r²SCANh predicts that TiPoO<sub>4</sub> in Pc has an enthalpy of formation of -2.17 eV per atom.

r²SCAN+rVV10 gives Rb3La2UTe6 in C2/m a m*<sub>DOS</sub> (electrons) of 0.87 m_e, a 300 K effective density of conduction-band states N<sub>C</sub> of 2e+19 cm⁻³, a ΔE to next CB (same spin) of 0.17 eV, an energy of the opposite-spin conduction band minimum above the CBM of 0.13 eV, a hole effective mass of 21 m_e and a m*<sub>DOS</sub>,h of 11 m_e.